crystal & symmetry & method & result \\
\hline
CrGeTeO$_{8}$ & C222$_{1}$, No. 20 & r²SCAN+rVV10 & conventional cell volume 683.3 Å³; number of atoms in the cell 44; volume per atom 15.53 Å³ \\
Ti$_{3}$W$_{4}$ & Fmm2, No. 42 & EAM (force field) & unit cell volume 464.7 Å³; number of atoms in the cell 28 \\
Na3Ag4Sb4 & Immm & r²SCAN+rVV10 & cell volume V 527.3 Å³; number of atoms in the cell 22 \\
YI$_{3}$ & R-3, No. 148 & HSE06+D3 & unit-cell volume (hexagonal axes, 24 atoms) 1074 Å³; volume per atom 44.77 Å³ \\
RbKAu$_{2}$S$_{2}$ & Amm2, No. 38 & DFT-PBEsol & unit cell volume 338.5 Å³; number of formula units Z 2; volume per atom 28.21 Å³ \\
AgAlS$_{2}$ & P3m1, No. 156 & DFT-r2SCAN & cell volume V (4 atoms) 73.40 Å³ \\
Mn$_{2}$SnO$_{4}$ & Cmmm, No. 65 & r²SCAN+U & unit cell volume 179.9 Å³; number of formula units Z 2 \\
V$_{2}$Fe & Cmcm, No. 63 & DFT-PBEsol & volume of the conventional unit cell (12 atoms) 141.2 Å³ \\
Ru$_{5}$Ge$_{2}$Si$_{3}$ & P4/mmm, No. 123 & DFT-PBEsol & unit-cell volume 128.0 Å³; number of formula units Z 1 \\
TeMoO6 & P4/mmm & DFT (LDA) & unit cell volume 106.5 Å³; number of atoms in the cell 8 \\
Ag$_{2}$SiTe$_{3}$ & Cmc2$_{1}$, No. 36 & DFT-PBEsol & volume of the conventional unit cell (Z = 4) 705.1 Å³ \\
NaLa(CO$_{3}$)$_{2}$ & Pmc2$_{1}$, No. 26 & DFT-r2SCAN & cell volume 250.4 Å³; number of formula units Z 2; volume per atom 12.52 Å³ \\
CsTlSn$_{2}$Se$_{6}$ & P-31m, No. 162 & HSEsol & cell volume 341.0 Å³; number of atoms in the cell 10 \\
CuMn$_{3}$Br$_{8}$ & C2/m, No. 12 & r²SCAN+U+rVV10 & unit cell volume (Z = 2) 628.1 Å³ \\
CdHg4Se4Te & I-4m2 & MACE-MPA-0 (machine-learned potential) & unit-cell volume 641.9 Å³; number of formula units Z 2 \\
LiBa$_{2}$B$_{5}$O$_{10}$ & P2$_{1}$/m, No. 11 & DFT-r2SCAN & unit-cell volume 419.4 Å³; number of atoms in the cell 36 \\
CsTi$_{3}$Bi$_{5}$ & P6/mmm, No. 191 & B3LYP & cell volume V (9 atoms) 306.2 Å³ \\
MgV$_{2}$O$_{5}$ & Cmcm, No. 63 & Hartree-Fock & unit cell volume 405.8 Å³; number of atoms in the cell 32 \\
Fe$_{4}$Pt$_{3}$O$_{12}$ & P6$_{3}$/mmc, No. 194 & r²SCAN+U & volume of the conventional unit cell (38 atoms) 431.7 Å³ \\
Pb$_{3}$H$_{2}$S$_{3}$Br$_{2}$ & Cm, No. 8 & r²SCAN+rVV10 & volume of the unit cell 517.8 Å³; number of formula units Z 2; volume per atom 25.89 Å³ \\
HfSiO$_{4}$ & F-43m, No. 216 & RPBE & cell volume 570.1 Å³; number of atoms in the cell 24 \\
NaAgZr$_{2}$F$_{11}$ & P-1, No. 2 & DFT-r2SCAN & unit cell volume (15 atoms) 229.3 Å³ \\
CdMn$_{3}$Rh$_{8}$O$_{16}$ & P-4m2, No. 115 & PBE+U & unit cell volume (Z = 1) 337.1 Å³ \\
Zr$_{2}$V$_{2}$C$_{3}$ & C2/m, No. 12 & DFT-r2SCAN & cell volume V 173.9 Å³; number of atoms in the cell 14; volume per atom 12.42 Å³ \\
In2SbBi & R3m & PBEsol+D3 & unit-cell volume (hexagonal axes) 431.7 Å³; number of atoms in the cell 12 \\
In4Al3P6As & R3m & DFT-r2SCAN & unit cell volume (hexagonal axes) 997.7 Å³; number of atoms in the cell 42; volume per atom 23.76 Å³ \\
beta-PbO$_{2}$ & P4$_{2}$/mnm, No. 136 & optB88-vdW & unit-cell volume 88.14 Å³; number of formula units Z 2 \\
Th$_{2}$PtGe$_{2}$ & P6$_{3}$mc, No. 186 & DFT-r2SCAN & unit cell volume (10 atoms) 244.8 Å³ \\
Hf3TiO8 & Pmmm & SevenNet-0 (machine-learned potential) & volume of the conventional unit cell 146.7 Å³; number of formula units Z 1 \\
Ba$_{2}$NF & P-3m1, No. 164 & DFT-PBEsol & volume of the unit cell (4 atoms) 87.00 Å³ \\
LaSc$_{5}$N$_{6}$ & P-3m1, No. 164 & HSE12s+SOC & unit cell volume 147.4 Å³; number of atoms in the cell 12 \\
CsCu$_{3}$O$_{2}$ & P-3m1, No. 164 & PET-MAD-S 1.6+D3(BJ) (machine-learned potential) & conventional cell volume 120.0 Å³; number of formula units Z 1; volume per atom 19.99 Å³ \\